## LaIr2Al2B (P4/mmm)
DFT (r2SCAN) results
conventional cell volume: 101.1 Å³
number of atoms in the cell: 6

## BiPS4 (Ibca)
r²SCAN-L results
unit cell volume (Z = 16): 2366 Å³

## ZnTiF6 (Fm-3m)
DFT (r2SCAN) results
conventional cell volume (Z = 4): 468.6 Å³

## orthorhombic GeS (Pnma)
r²SCAN+D4 results
cell volume (8 atoms): 174.2 Å³
volume per atom: 21.77 Å³

## Ta2VN5 (Pnma)
DFT (r2SCAN) results
unit cell volume: 353.6 Å³
number of formula units Z: 4
volume per atom: 11.05 Å³

## MnTe5 (Cmmm)
r²SCAN+rVV10 results
unit-cell volume (Z = 2): 367.4 Å³

## MgMnCu2N (P4/mmm)
TPSS results
unit-cell volume (5 atoms): 61.76 Å³
volume per atom: 12.35 Å³

## PdNi3Si2 (P-3m1)
SevenNet-0 (machine-learned potential) results
conventional cell volume (Z = 1): 71.10 Å³
volume per atom: 11.85 Å³

## SnPbGe2 (P-4m2)
DFT-PBEsol results
cell volume V (4 atoms): 119.6 Å³

## SnGeI4 (P2/m)
vdW-DF-cx results
volume of the conventional unit cell: 224.2 Å³
number of atoms in the cell: 6

## Li2Ta3WO12 (Cmm2)
DFT (r2SCAN) results
cell volume V (Z = 2): 411.5 Å³

## K2AgSbS4 (Fddd)
DFT (r2SCAN) results
cell volume V: 1855 Å³
number of atoms in the cell: 64